## triclinic C6H6BIO2 (P-1)
DFT (r2SCAN) results
CBM effective mass: 1.75 m0

## Sc2Si4O11 (P-1), at 6 GPa
rev-vdW-DF2 results
CBM effective mass: 1.07 m0

## Rb2PbBr6 (Fm-3m)
r2SCAN+rVV10 results
CBM effective mass: 0.23 m0

## rhombohedral CaCrF6 (R-3)
r2SCAN+U results
CBM effective mass: 10.00 m0

## ZrTeSe4 (P2/m)
r2SCAN+rVV10 results
CBM effective mass: 0.42 m0

## monoclinic C6Cl4S4 (P2_1/c), uniaxially strained by +1.2% along [001]
rVV10 results
CBM effective mass: 1.46 m0

## tetragonal Hf2ZrNi4Bi2Sb2 (I-42m)
DFT (r2SCAN) results
CBM effective mass: 0.77 m0

## Cs3SrCd2F9 (P-3m1)
DFT (r2SCAN) results
CBM effective mass: 0.52 m0

## monoclinic Be4Si3CN8 (C2)
hybrid DFT (HSE06) results
CBM effective mass: 0.37 m0

## tetragonal Zn2AsBr (I-42d)
r2SCAN+rVV10 results
CBM effective mass: 0.15 m0

## monoclinic CuAlTe2 (Pm)
r2SCAN+rVV10 results
CBM effective mass: 0.49 m0

## rhombohedral Na2CaSnCl6 (R3)
TASK results
remark: doubtful
CBM effective mass: 4.93 m0

## trigonal NaAgPdF6 (P-31c)
DFT (r2SCAN) results
CBM effective mass: 3.50 m0

## monoclinic LaCr4Am3O12 (Pm)
r2SCAN+U results
CBM effective mass: 6.40 m0

## C15H13ClN4O4 (P-1)
r2SCAN+rVV10 results
CBM effective mass: 6.80 m0

## tetragonal SrCaGaSbO6 (I-4)
DFT (LDA) results
CBM effective mass: 0.33 m0

## monoclinic C6H4BrNO (P2_1)
r2SCAN+D3(BJ) results
remark: doubtful
CBM effective mass: 3.86 m0

## tetragonal YLuVAsO8 (I-4m2)
mBEEF results
CBM effective mass: 2.36 m0

## monoclinic Li3Mg2OsO6 (C2/m)
DFT (r2SCAN) results
CBM effective mass: 5.00 m0

## Ag4Bi3SbO4S4 (I4mm)
DFT-PBEsol results
CBM effective mass: 0.24 m0

## Tl2CdMnCl6 (R-3)
r2SCAN+U+rVV10 results
CBM effective mass: 0.51 m0

## hexagonal Cs2NaP (P6_3/mmc)
DFT-PBEsol results
CBM effective mass: 0.16 m0

## monoclinic NaGaMo2O8 (C2/c)
DFT (r2SCAN) results
CBM effective mass: 2.60 m0

## cubic LiNbOsSn (F-43m)
DFT (r2SCAN) results
CBM effective mass: 0.38 m0